Simulation summary

According to r2SCAN, Y2Pt2Sn (P4/mbm) has a unit cell volume (Z = 2) of 219.9 Å³. At the r2SCAN level, MgLi2SnTe4 (I-4) shows a unit cell volume (16 atoms) of 528.2 Å³ and a volume per atom of 33.01 Å³. According to r2SCAN, ReF4 (I4/m) has a unit cell volume of 542.0 Å³, a number of formula units Z of 8 and a volume per atom of 13.55 Å³. At the rev-vdW-DF2 level, Sb4As2Te3S (Cm) shows a unit cell volume of 576.9 Å³, a number of atoms in the cell of 20 and a volume per atom of 28.85 Å³. At the r2SCAN+U level, CuMg3Ni2O6 (C2/m) shows a unit cell volume (Z = 2) of 223.4 Å³. At the r2SCAN+U level, VTcOF5 (P2/c) shows a unit cell volume of 206.9 Å³, a number of formula units Z of 2 and a volume per atom of 12.93 Å³. At the revTPSS level, IrSe2 (Pnma) shows a unit cell volume (Z = 8) of 470.6 Å³. At the r2SCAN level, Ti2RuIr2GeSi (Cc) shows a unit cell volume (Z = 4) of 420.6 Å³ and a volume per atom of 15.02 Å³. According to PBEsol, ScO2 (P-1) has a unit cell volume (Z = 3) of 97.04 Å³. At the r2SCAN level, AgCd (Pm-3m) shows a unit cell volume (2 atoms) of 37.42 Å³ and a volume per atom of 18.71 Å³. At the PET-OMAD-S (machine-learned potential) level, NbW3Ti2C6 (C2/m) shows a unit cell volume (Z = 2) of 245.8 Å³ and a volume per atom of 10.24 Å³. According to r2SCAN, MoPt4 (I4/m) has a unit cell volume of 151.9 Å³ and a number of formula units Z of 2. According to PET-OMat-S (machine-learned potential), WSeO6 (P6/mmm) has a unit cell volume of 344.4 Å³ and a number of formula units Z of 3. According to r2SCAN, CdHgTe2 (P3m1) has a unit cell volume of 283.3 Å³, a number of formula units Z of 2 and a volume per atom of 35.42 Å³. At the SevenNet-0 (machine-learned potential) level, ordered Cd0.5Zn0.5Ga2O4 (F-43m) shows a unit cell volume of 638.0 Å³ and a number of atoms in the cell of 56. According to r2SCAN, Ag2CaSiSSe3 (Cm) has a unit cell volume of 406.3 Å³, a number of atoms in the cell of 16 and a volume per atom of 25.39 Å³. At the PBEsol level, Co2PtNiCu4 (P3m1) shows a unit cell volume of 93.59 Å³ and a number of atoms in the cell of 8. At the MACE-MPA-0 (machine-learned potential) level, PbCaSn2O6 (P4/mmm) shows a unit cell volume of 136.7 Å³ and a number of formula units Z of 1. At the r2SCAN level, cubic perovskite BaMoO3 (Pm-3m) shows a unit cell volume (5 atoms) of 66.04 Å³ and a volume per atom of 13.21 Å³. At the r2SCAN+rVV10 level, KBiCo2O6 (P312) shows a unit cell volume (Z = 1) of 146.6 Å³. At the PBEsol level, Sc4H11F (Cm) shows a unit cell volume of 240.7 Å³ and a number of formula units Z of 2. According to MS0, BaSr2CaS4 (Cmmm) has a unit cell volume of 447.6 Å³, a number of formula units Z of 2 and a volume per atom of 27.97 Å³. At the r2SCAN level, Hf15Pb6C10 (P-3m1) shows a unit cell volume (Z = 1) of 521.1 Å³. According to r2SCAN, Sn2PbSi (P-4m2) has a unit cell volume of 129.6 Å³, a number of formula units Z of 1 and a volume per atom of 32.40 Å³. According to r2SCAN+U, CoSnO4 (Pbcn) has a unit cell volume (24 atoms) of 247.2 Å³. At the PBEsol level, CuAu3Ag2Sn2 (Pn-3m) shows a unit cell volume of 287.0 Å³, a number of formula units Z of 2 and a volume per atom of 17.94 Å³. According to PET-MAD-S 1.6 (machine-learned potential), La2AsSe (P4/mmm) has a unit cell volume of 115.5 Å³, a number of formula units Z of 1 and a volume per atom of 28.86 Å³. At the PBE level, InAlO3 (Cc) shows a unit cell volume (20 atoms) of 308.2 Å³. At the PET-MAD-S 1.6 (machine-learned potential) level, NbSn2 (I4/mcm) shows a unit cell volume (12 atoms) of 269.6 Å³ and a volume per atom of 22.46 Å³. According to HSE06, Ba2CdF6 (I4/mmm) has a unit cell volume (18 atoms) of 307.9 Å³. At the PBEsol level, CsRbPtCl3Br3 (R3m) shows a unit cell volume (hexagonal axes) of 818.7 Å³ and a number of formula units Z of 3. According to PET-OMat-S (machine-learned potential), MgLa2Ge2 (P4/mbm) has a unit cell volume of 261.9 Å³ and a number of atoms in the cell of 10.